Formula & Space group & Method & Result \\
\hline
zirconium (Zr) & No. 225 & r²SCAN & unit cell volume (4 atoms) 93.34 Å³; volume per atom 23.33 Å³ \\
In₄P₂AsSb & No. 38 & GFN1-xTB (tight binding) & conventional cell volume 458.3 Å³; number of atoms in the cell 16; volume per atom 28.65 Å³ \\
YBiS3 & P213 & r2SCAN+rVV10 & volume of the conventional unit cell 527.8 Å³; number of formula units Z 4; volume per atom 26.39 Å³ \\
La₄B₆O₁₅ & No. 15 & DFT-LDA & volume of the unit cell (Z = 4) 1029 Å³; volume per atom 10.29 Å³ \\
indium scandium nitride (InSc₃N₄) & No. 187 & GGA-PBE & unit cell volume 111.5 Å³; number of atoms in the cell 8; volume per atom 13.93 Å³ \\
strontium lutetium tantalum sulfide (Sr₂LuTaS₆) & No. 14 & HSE & volume of the unit cell 916.8 Å³; number of formula units Z 4 \\
Cu5SnO4(BO3)2 & P21/c & r2SCAN+U & unit cell volume 740.2 Å³; number of atoms in the cell 72 \\
BaEu4Y4 & I4/mmm & PET-OMat-S (machine-learned potential) & conventional cell volume (18 atoms) 686.3 Å³ \\
Al₂AsSb & No. 156 & GGA-PBE & conventional cell volume 106.9 Å³; number of formula units Z 1; volume per atom 26.72 Å³ \\
lead hafnium oxide (PbHfO₃) & No. 148 & r²SCAN & cell volume (hexagonal axes) 522.6 Å³; number of formula units Z 6; volume per atom 17.42 Å³ \\
TaNbCN & No. 160 & GGA-PBE & unit cell volume (hexagonal axes) 133.6 Å³; number of atoms in the cell 12; volume per atom 11.13 Å³ \\
molybdenum chromium carbide (MoCr₂C) & No. 63 & SG4 & volume of the conventional unit cell (16 atoms) 165.1 Å³; volume per atom 10.32 Å³ \\
intermetallic Pt₅Cu & No. 38 & SevenNet-l3i5 (machine-learned potential) & conventional cell volume (12 atoms) 182.9 Å³ \\
Cu₂V₂Se₃S₃ & No. 6 & GGA-PBEsol & unit-cell volume 175.6 Å³; number of atoms in the cell 10 \\
La2O3 & R-3c & MACE-MPA-0 (machine-learned potential) & volume of the unit cell (hexagonal axes, Z = 6) 535.2 Å³; volume per atom 17.84 Å³ \\
strontium copper scandium fluoride (SrCuScF₆) & No. 2 & r²SCAN & unit cell volume (Z = 4) 494.6 Å³ \\
Ge₅S₂SeTe₂ & No. 107 & GGA-PBEsol & unit-cell volume 460.0 Å³; number of formula units Z 2 \\
La₂GeBr₂ & No. 166 & r2SCAN+rVV10 & volume of the unit cell (hexagonal axes) 501.0 Å³; number of formula units Z 3; volume per atom 33.40 Å³ \\
PbSnSTe & No. 11 & r2SCAN+rVV10+SOC & unit-cell volume (8 atoms) 231.2 Å³ \\
Mn4CoSiB2 & I4/mcm & r²SCAN & unit cell volume (Z = 4) 329.9 Å³ \\
C₁₈H₂₀Au₂N₈ & No. 2 & r2SCAN+rVV10 & conventional cell volume 469.0 Å³; number of formula units Z 1; volume per atom 9.770 Å³ \\
TiOs2Sn & Fm-3m & r²SCAN & unit cell volume 248.7 Å³; number of formula units Z 4; volume per atom 15.55 Å³ \\
Bi12SbO20 & I23 & r2SCAN+rVV10 & conventional cell volume 1066 Å³; number of formula units Z 2 \\
cesium molybdenum chloride (CsMoCl₆) & No. 166 & GGA-PBEsol & unit cell volume (hexagonal axes, Z = 3) 691.0 Å³ \\